When Be₂K₃N₅ (Aea2) is calculated with a learned potential, harmonic, on a structure that the potential relaxed and DFT didn't, the MLIP ratio of the top to the bottom of the first phonon gap (1 if gapless) is 1.04, the zero-point vibrational energy (ZPVE) from a machine-learning interatomic potential is 84.5 meV/atom and the MLIP vibrational entropy S_vib at 298 K is 202 J/(mol K). We ran a learned potential, harmonic, on a structure that the potential relaxed and DFT didn't on PdCaN (P4/mmm) and found that its MLIP ratio of the top to the bottom of the first phonon gap (1 if gapless) is 1.04, its zero-point vibrational energy (ZPVE) from a machine-learning interatomic potential is 51.5 meV/atom and its MLIP vibrational entropy S_vib at 298 K is 77.7 J/(mol K). When CuLa₂CsSe₄ (Cmcm) (element: Cu) is calculated with a learned potential, harmonic, on a structure that the potential relaxed and DFT didn't, the MLIP ratio of the top to the bottom of the first phonon gap (1 if gapless) is 1, the zero-point vibrational energy (ZPVE) from a machine-learning interatomic potential is 21.6 meV/atom, the MLIP vibrational entropy S_vib at 298 K is 339.2 J/(mol K), the MLIP-predicted mean copper phonon frequency is 105 1/cm and the 1D u_rms (Cu, 298 K, ML potential) is 0.131 angstrom. We ran PET-MAD, harmonic, on a structure that the potential relaxed and DFT didn't on Sn₂Cu₄Sr (I4/mcm) (element: Sn) and found that its MLIP ratio of the top to the bottom of the first phonon gap (1 if gapless) is 1, its zero-point vibrational energy (ZPVE) from a machine-learning interatomic potential is 23.4 meV/atom, its MLIP vibrational entropy S_vib at 298 K is 279.3 J/(mol K), its MLIP-predicted mean tin phonon frequency is 122 1/cm, its mean force constant ⟨F⟩ of tin calculated with a machine-learning interatomic potential is 121 N/m and its 1D u_rms (Sn, 0 K, ML potential) is 0.0382 angstrom. When CaCd2Al2 (I4/mmm) (element: Ca) is calculated with PET-MAD, harmonic (on a structure that the potential relaxed and DFT didn't), the MLIP ratio of the top to the bottom of the first phonon gap (1 if gapless) is 1.41, the zero-point vibrational energy (ZPVE) from a machine-learning interatomic potential is 28.7 meV/atom, the MLIP vibrational entropy S_vib at 298 K is 185.0 J/(mol K), the harmonic phonon heat capacity at 298 K calculated with a machine-learned potential is 117.5 J/(mol K), the MLIP-predicted mean calcium phonon frequency is 130 1/cm and the 1D u_rms (Ca, 298 K, ML potential) is 0.120 angstrom. When UPaO₄Cl₂ (Cm) is calculated with PET-OMat, harmonic, on a structure that the potential relaxed and DFT didn't, the MLIP ratio of the top to the bottom of the first phonon gap (1 if gapless) is 1, the zero-point vibrational energy (ZPVE) from a machine-learning interatomic potential is 43.8 meV/atom and the MLIP vibrational entropy S_vib at 298 K is 236.8 J/(mol K). When zirconium dodecaboride (ZrB12) (Fm3̄m) (element: Zr) is calculated with a learned potential, harmonic, on a structure that the potential relaxed and DFT didn't, the MLIP ratio of the top to the bottom of the first phonon gap (1 if gapless) is 1.21, the zero-point vibrational energy (ZPVE) from a machine-learning interatomic potential is 119.7 meV/atom, the MLIP vibrational entropy S_vib at 298 K is 116 J/(mol K), the MLIP-predicted mean zirconium phonon frequency is 140 1/cm and the 1D u_rms (Zr, 298 K, ML potential) is 0.067 angstrom. We ran a learned potential, harmonic, on a structure that the potential relaxed and DFT didn't on Al₂ZnGeN₄ (Pmn2₁) (element: Ge) and found that its MLIP ratio of the top to the bottom of the first phonon gap (1 if gapless) is 1.06, its zero-point vibrational energy (ZPVE) from a machine-learning interatomic potential is 89.6 meV/atom, its MLIP vibrational entropy S_vib at 298 K is 104.0 J/(mol K), its MLIP-predicted mean germanium phonon frequency is 292 1/cm and its 1D u_rms (Ge, 298 K, ML potential) is 0.051 angstrom. We ran a learned potential, harmonic, on a structure that the potential relaxed and DFT didn't on CoNa₄O₄ (P4̄2₁c) and found that its MLIP ratio of the top to the bottom of the first phonon gap (1 if gapless) is 1.41, its zero-point vibrational energy (ZPVE) from a machine-learning interatomic potential is 53.6 meV/atom and its MLIP vibrational entropy S_vib at 298 K is 211.5 J/(mol K). When Sn₃Re₆As₁₁ (R3m) (element: Sn) is calculated with a learned potential, harmonic, on a structure that the potential relaxed and DFT didn't, the MLIP ratio of the top to the bottom of the first phonon gap (1 if gapless) is 1, the zero-point vibrational energy (ZPVE) from a machine-learning interatomic potential is 34.2 meV/atom, the MLIP vibrational entropy S_vib at 298 K is 606 J/(mol K), the MLIP-predicted mean tin phonon frequency is 150 1/cm and the 1D u_rms (Sn, 298 K, ML potential) is 0.065 angstrom. We ran a learned potential, harmonic, on a structure that the potential relaxed and DFT didn't on Pd₂RhMg₃Sc₃ (P6̄2m) and found that its MLIP ratio of the top to the bottom of the first phonon gap (1 if gapless) is 1.3, its zero-point vibrational energy (ZPVE) from a machine-learning interatomic potential is 31.7 meV/atom and its MLIP vibrational entropy S_vib at 298 K is 305.1 J/(mol K). We ran a learned potential, harmonic, on a structure that the potential relaxed and DFT didn't on Sn₂K₂O₃ (R32) and found that its MLIP ratio of the top to the bottom of the first phonon gap (1 if gapless) is 1.76, its zero-point vibrational energy (ZPVE) from a machine-learning interatomic potential is 41.2 meV/atom and its MLIP vibrational entropy S_vib at 298 K is 230.3 J/(mol K). When AlPdZr₄ (I422) is calculated with PET-OMat, harmonic (on a structure that the potential relaxed and DFT didn't), the MLIP ratio of the top to the bottom of the first phonon gap (1 if gapless) is 1.64, the zero-point vibrational energy (ZPVE) from a machine-learning interatomic potential is 27.3 meV/atom, the MLIP vibrational entropy S_vib at 298 K is 223.8 J/(mol K) and the harmonic phonon heat capacity at 298 K calculated with a machine-learned potential is 142.2 J/(mol K). We ran a learned potential, harmonic, on a structure that the potential relaxed and DFT didn't on SbTeO₃F (P2₁) and found that its MLIP ratio of the top to the bottom of the first phonon gap (1 if gapless) is 1.02, its zero-point vibrational energy (ZPVE) from a machine-learning interatomic potential is 58.0 meV/atom and its MLIP vibrational entropy S_vib at 298 K is 150.0 J/(mol K). We ran a learned potential, harmonic, on a structure that the potential relaxed and DFT didn't on Rh₂LaSb₂ (P4/nmm) (element: La) and found that its MLIP ratio of the top to the bottom of the first phonon gap (1 if gapless) is 1, its zero-point vibrational energy (ZPVE) from a machine-learning interatomic potential is 25.7 meV/atom, its MLIP vibrational entropy S_vib at 298 K is 191.5 J/(mol K), its MLIP-predicted mean lanthanum phonon frequency is 96 1/cm and its 1D u_rms (La, 298 K, ML potential) is 0.087 angstrom. When MnUO4 (Imma) is calculated with PET-OMat, harmonic (on a structure that the potential relaxed and DFT didn't), the MLIP ratio of the top to the bottom of the first phonon gap (1 if gapless) is 1, the zero-point vibrational energy (ZPVE) from a machine-learning interatomic potential is 55.5 meV/atom, the MLIP vibrational entropy S_vib at 298 K is 139.2 J/(mol K) and the harmonic phonon heat capacity at 298 K calculated with a machine-learned potential is 123.0 J/(mol K). When ReW₃ (Pm3̄n) is calculated with PET-OMat, harmonic (on a structure that the potential relaxed and DFT didn't), the MLIP ratio of the top to the bottom of the first phonon gap (1 if gapless) is 1, the zero-point vibrational energy (ZPVE) from a machine-learning interatomic potential is 25.9 meV/atom, the MLIP vibrational entropy S_vib at 298 K is 146.8 J/(mol K) and the harmonic phonon heat capacity at 298 K calculated with a machine-learned potential is 95.6 J/(mol K). We ran a learned potential, harmonic, on a structure that the potential relaxed and DFT didn't on chalcopyrite AgGaSe2 (I-42d) (element: Ag) and found that its MLIP ratio of the top to the bottom of the first phonon gap (1 if gapless) is 1.05, its zero-point vibrational energy (ZPVE) from a machine-learning interatomic potential is 27.0 meV/atom, its MLIP vibrational entropy S_vib at 298 K is 160.0 J/(mol K), its MLIP-predicted mean silver phonon frequency is 78 1/cm and its 1D u_rms (Ag, 298 K, ML potential) is 0.178 angstrom. Experiment gives AgGaSe2 (I-42d) a standard entropy of 159.6 J/(mol K) (298 K, EMF). When Cu₄PdLi (Cmmm) is calculated with a learned potential, harmonic, on a structure that the potential relaxed and DFT didn't, the MLIP ratio of the top to the bottom of the first phonon gap (1 if gapless) is 1.51, the zero-point vibrational energy (ZPVE) from a machine-learning interatomic potential is 36.6 meV/atom and the MLIP vibrational entropy S_vib at 298 K is 183.6 J/(mol K). When Ni₃Ca₂F₁₂ (R3̄) is calculated with PET-OMat, harmonic, on a structure that the potential relaxed and DFT didn't, the MLIP ratio of the top to the bottom of the first phonon gap (1 if gapless) is 1.14, the zero-point vibrational energy (ZPVE) from a machine-learning interatomic potential is 52.4 meV/atom and the MLIP vibrational entropy S_vib at 298 K is 394 J/(mol K). When BiLuF₆ (P6̄) is calculated with a learned potential, harmonic, on a structure that the potential relaxed and DFT didn't, the MLIP ratio of the top to the bottom of the first phonon gap (1 if gapless) is 1, the zero-point vibrational energy (ZPVE) from a machine-learning interatomic potential is 46.9 meV/atom and the MLIP vibrational entropy S_vib at 298 K is 202.4 J/(mol K).